## CsCd4P3 (P4/mmm), neutral P vacancy (4-fold site), 32-atom cell
TM results
maximum atom-resolved spin moment: 0.056 μB

## BrCs2F6Fe (No. 139), uniaxial [110] strain of +2.4%
LDA results
maximum atom-resolved spin moment: 4.030 μB

## FePd3 (Pmmn), spins parallel
WC results
maximum atom-resolved spin moment: 3.289 μB
experiment: FePd3 (Cu3Au (L1_2) type, ordered, Pm-3m): ordered moment 3 μB (for Fe, extrapolated to 0 K, neutron diffraction and magnetization)

## CCl2Er2 (No. 164)
mBEEF results
maximum atom-resolved spin moment: 2.598 μB

## CsErS2 (No. 166)
HSE06 results
maximum atom-resolved spin moment: 2.964 μB

## FeI3 (No. 148)
HISS results
maximum atom-resolved spin moment: 4.010 μB

## Se4VZn2 (No. 82)
HSE06 results
maximum atom-resolved spin moment: 1.205 μB

## Bi2CeLi3 (No. 164), +1.5% (10-10) biaxial strain
LDA results
maximum atom-resolved spin moment: 0.928 μB